DFT results

Crystal  Symmetry  lab value  Functional  Result
Ba3Sr4Ag  P4/mmm  -  DFT (r2SCAN)  energy above the convex hull 25 meV/atom; crystal binding energy relative to isolated atoms 2.08 eV/atom; density of states at the Fermi energy 0.53 per eV per atom; γ_bare 9.92 mJ/(mol K²); ρ 3.45 g/cc
Zr7Pd3  P63mc  Zr0.7Pd0.3 (alloy, amorphous): density = 7.86 g/cm³; Zr7Pd3 (amorphous, metallic glass): Sommerfeld coefficient = 5.7 ×10⁻⁴ k_B/K per atom (low-temperature specific heat)  DFT (r2SCAN)  energy above the convex hull 55 meV/atom; crystal binding energy relative to isolated atoms 5.60 eV/atom; density of states at the Fermi energy 0.97 per eV per atom; γ_bare 22.8 mJ/(mol K²); ρ 7.46 g/cc
CuZr4Se8  F-43m  -  DFT (r2SCAN)  energy above the convex hull 25 meV/atom; crystal binding energy relative to isolated atoms 5.04 eV/atom; density of states at the Fermi energy 0.31 per eV per atom; γ_bare 9.6 mJ/(mol K²); ρ 5.47 g/cc
Hf2MoAl  Fm-3m  -  DFT (r2SCAN)  energy above the convex hull 45 meV/atom; crystal binding energy relative to isolated atoms 5.76 eV/atom; density of states at the Fermi energy 0.56 per eV per atom; γ_bare 5.28 mJ/(mol K²); ρ 10.77 g/cc; SOC-corrected formation energy -0.285 eV/atom
LaFeNiAs2  I-4m2  -  DFT (r2SCAN)  energy above the convex hull 46 meV/atom; crystal binding energy relative to isolated atoms 4.61 eV/atom; density of states at the Fermi energy 0.55 per eV per atom; γ_bare 6.45 mJ/(mol K²); ρ 7.36 g/cc
ScPdAuIn  F-43m  -  DFT (r2SCAN)  energy above the convex hull 33 meV/atom; crystal binding energy relative to isolated atoms 4.26 eV/atom; density of states at the Fermi energy 0.48 per eV per atom; γ_bare 4.52 mJ/(mol K²); ρ 10.54 g/cc; SOC-corrected formation energy -0.784 eV/atom
WMoB2  I-4m2  -  DFT (r2SCAN)  energy above the convex hull 0.0 meV/atom; crystal binding energy relative to isolated atoms 6.95 eV/atom; density of states at the Fermi energy 0.31 per eV per atom; γ_bare 2.88 mJ/(mol K²); ρ 12.13 g/cc; SOC-corrected formation energy -0.445 eV/atom
Sr2Ca17  R-3m  -  DFT (r2SCAN)  energy above the convex hull 99 meV/atom; crystal binding energy relative to isolated atoms 1.96 eV/atom; density of states at the Fermi energy 1.14 per eV per atom; γ_bare 51.3 mJ/(mol K²); ρ 1.58 g/cc